DFT results

Calculations on AlAuSc2 (P4/mmm) with DFT-r2SCAN yield a theoretical SOC-corrected band gap of 0.00 eV.
With DFT-r2SCAN, we obtain for Ni2IrSi (P4/mmm) a theoretical SOC-corrected band gap of 0.00 eV.
With DFT-r2SCAN, we obtain for Co7Mg4Sb6 (Im-3m) a theoretical SOC-corrected band gap of 0.00 eV.
Calculations on a random alloy of La0.375Y0.625ScO3 (Pnma) with DFT-HSE06 yield a theoretical SOC-corrected band gap of 6.03 eV and a theoretical band gap bowing parameter of 0.45 eV.
Calculations on MoInSn (Fddd) with DFT-r2SCAN yield a theoretical SOC-corrected band gap of 0.00 eV.
Calculations on Rb4LiSn8TeBr3Cl16 (P1) with HSEsol yield a theoretical SOC-corrected band gap of 2.95 eV, a density of 3.68 g/cm3 and an energy above the convex hull of competing phases of 33 meV atom⁻¹.
Calculations on U3MgK4N8 (R-3m) with DFT-HSE06 yield a theoretical SOC-corrected band gap of 2.32 eV.
Calculations on Ba4In3Sn (Pmm2) with DFT-r2SCAN yield a theoretical SOC-corrected band gap of 0.00 eV.
With DFT-r2SCAN, we obtain for AmLaN2 (R-3m) a theoretical SOC-corrected band gap of 0.00 eV.
With DFT-HSE06, we obtain for a random alloy of CdGe0.5Si0.5P2 (I-42d) a theoretical SOC-corrected band gap of 2.01 eV.
With DFT-HSE06, we obtain for a random alloy of Al0.25Ga0.75N (P63mc) a theoretical SOC-corrected band gap of 3.74 eV and a theoretical band gap bowing parameter of 0.29 eV. In experiments on Al0.25Ga0.75N (alloy, amorphous), the optical gap is 4.1 eV (film, from transmission cutoff near 300 nm, UV-visible transmission).
With DFT-HSE06, we obtain for Ru11HIO47 (P1) a theoretical SOC-corrected band gap of 2.21 eV.